Calculated properties

- rhombohedral GeSi2C2 (R3m, no. 160): GGA-PBEsol unit-cell volume (hexagonal axes) 371.1 Å³, number of formula units Z 6
- orthorhombic InAl (Amm2, no. 38): GAM unit cell volume 82.00 Å³, number of formula units Z 2
- CoNi5 (P-62m): GGA-PBEsol unit-cell volume (Z = 1) 62.48 Å³
- orthorhombic HgNa2SiS2Se2 (Fmm2, no. 42): PET-MAD-S 1.6+D3(BJ) (machine-learned potential) unit-cell volume 825.4 Å³, number of formula units Z 4
- tetragonal Au3Nb (P4/mmm, no. 123): mBEEF cell volume V 67.71 Å³, number of atoms in the cell 4
- rhombohedral Al2GaIn2P5 (R3m, no. 160): PET-MAD-S 1.6 (machine-learned potential) cell volume V (hexagonal axes) 674.6 Å³, number of formula units Z 3
- orthorhombic lithium indium chloride (Fmmm, no. 69): r²SCAN unit cell volume 1694 Å³, number of formula units Z 8
- tetragonal Cu4GeS2F4 (P4/mnc, no. 128): r2SCAN+rVV10 unit-cell volume 387.0 Å³, number of atoms in the cell 22, volume per atom 17.59 Å³
- zinc-blende gallium nitride (F-43m, no. 216): PET-OMAD-S+D3(BJ) (machine-learned potential) unit cell volume 89.50 Å³, number of atoms in the cell 8
- trigonal MoWS3Se (P3m1, no. 156): vdW-DF3-opt1 cell volume V (6 atoms) 109.9 Å³
- RuBr3 (C2/m): r2SCAN+rVV10 unit cell volume 413.5 Å³, number of atoms in the cell 16
- tetragonal ScYSe2 (P4/mmm, no. 123): PET-OMat-S (machine-learned potential) cell volume V 90.02 Å³, number of atoms in the cell 4
- CsCl-type TmCd (Pm-3m): vdW-DF2 volume of the unit cell (Z = 1) 53.88 Å³, volume per atom 26.94 Å³
- Li3N (P6/mmm): rev-vdW-DF2 unit cell volume 43.88 Å³, number of formula units Z 1, volume per atom 10.97 Å³
- rhombohedral In2YNaCl6 (R3, no. 146): r2SCAN+SOC unit cell volume (hexagonal axes) 888.0 Å³, number of atoms in the cell 30
- rhombohedral Cd4MgTe5 (R3m, no. 160): r2SCAN+rVV10 unit cell volume (hexagonal axes) 1032 Å³, number of formula units Z 3